DFT results

With rigid-ion Morse (force field), we obtain for ScZnAlO4 [R3m] a conventional cell volume (hexagonal axes, Z = 3) of 223.7 Å³.
Calculations on InGa2Al4PAs6 [Cm] with PBE yield a conventional cell volume (28 atoms) of 670.8 Å³.
Calculations on Ti2Ni2Sn [P4/mbm] with r²SCAN yield a conventional cell volume (Z = 2) of 147.4 Å³.
Calculations on V2Al [Cmcm] with PET-MAD-S 1.6 (machine-learned potential) yield a conventional cell volume (Z = 4) of 165.6 Å³.
With r²SCAN, we obtain for Sc3GaO6 [R-3] a conventional cell volume (hexagonal axes) of 681.6 Å³ and a number of formula units Z of 6.
With r²SCAN, we obtain for LiCu4Be [P-6m2] a conventional cell volume (Z = 1) of 77.34 Å³.
With r²SCAN, we obtain for Tl3TaS4 [Pmn21] a conventional cell volume of 525.0 Å³ and a number of atoms in the cell of 16.
Calculations on HfNi2ZnSb2 [R3m] with r²SCAN yield a conventional cell volume (hexagonal axes, Z = 3) of 324.7 Å³ and a volume per atom of 18.04 Å³.
Calculations on LiPbTiH6 [I-4m2] with PBE yield a conventional cell volume of 209.1 Å³, a number of formula units Z of 2 and a volume per atom of 11.61 Å³.
Calculations on H-form P4O10 with revPBE+D3 yield a conventional cell volume (hexagonal axes, 84 atoms) of 1196 Å³.
With r²SCAN, we obtain for Ga5Al3N7Sb [P3m1] a conventional cell volume (16 atoms) of 209.2 Å³.
Calculations on BaSrRhH5 [Imm2] with HSE06 yield a conventional cell volume (Z = 2) of 239.7 Å³.
With PET-OMAD-S (machine-learned potential), we obtain for Mg2InBi [Pmmn] a conventional cell volume of 196.7 Å³ and a number of formula units Z of 2.
With optPBE-vdW, we obtain for W2Mo4RuIr [Pmmm] a conventional cell volume of 125.8 Å³ and a number of formula units Z of 1.
With r²SCAN, we obtain for InAl4NAs4 [R3m] a conventional cell volume (hexagonal axes, Z = 3) of 637.2 Å³.
With r2SCAN+rVV10, we obtain for Ag6Cu2Zn [Fmmm] a conventional cell volume (Z = 4) of 551.4 Å³.